FeIr8 [I4/mmm] (+1% biaxial strain in the (001) plane) was studied in PBEsol+DMFT, where its Sommerfeld coefficient equals 29.538 mJ/(mol K²).

Within PBEsol+DMFT, rutile VO2 [P42/mnm] is found to have a Sommerfeld coefficient of 21.429 mJ/(mol K²).